r2SCAN gives amorphous Co78P16Fe6 (remark: a learned potential made the glass) a vibrational entropy at room temperature of 3.39 k_B per atom and a zero-point energy of 39.9 meV per atom. r2SCAN predicts that CoZrGeP metallic glass (atomic ratio Co:Zr:Ge:P = 56:11:14:19) (remark: a learned potential made the glass) has a vibrational entropy at room temperature of 3.45 k_B per atom and a zero-point energy of 40.1 meV per atom. r2SCAN+rVV10 gives a-Hf–Zr–O (29.7 at.% Hf, 3.7 at.% Zr and 66.7 at.% O) (remark: a learned potential made the glass) a vibrational entropy at room temperature of 2.43 k_B per atom and a zero-point energy of 67.6 meV per atom. r2SCAN+rVV10 predicts that amorphous Si63P25Y12 oxide (remark: a learned potential made the glass) has a vibrational entropy at room temperature of 1.83 k_B per atom and a zero-point energy of 101 meV per atom. r2SCAN+rVV10 gives a-GeSiS (atomic ratio Ge:Si:S = 39:11:50) (remark: a learned potential made the glass) a vibrational entropy at room temperature of 3.69 k_B per atom and a zero-point energy of 42.0 meV per atom. r2SCAN+rVV10 gives a-GeSeS (atomic ratio Ge:Se:S = 26:52:22) (remark: a learned potential made the glass) a vibrational entropy at room temperature of 4.51 k_B per atom and a zero-point energy of 32.7 meV per atom. r2SCAN+rVV10 gives a-AsSe (atomic ratio As:Se = 39:61) (remark: a learned potential made the glass) a vibrational entropy at room temperature of 5.06 k_B per atom and a zero-point energy of 26.0 meV per atom. r2SCAN predicts that MoNiNb metallic glass (atomic ratio Mo:Ni:Nb = 72:16:12) (remark: a learned potential made the glass; some cells are partly ordered) has a vibrational entropy at room temperature of 4.03 k_B per atom and a zero-point energy of 31.0 meV per atom.